DFT (r2SCAN) gives rhombohedral LaBaON (#160) a hole eff. mass (ab plane) of 1.1 m0 and a hole effective mass along c of 1.6 m0. DFT (r2SCAN) gives SrLa2TiN4 (Cmcm) a hole mass along the a-axis of 1.1 m0, a hole effective mass along c of 2.5 m0 and a hole effective mass along b of 30 m0.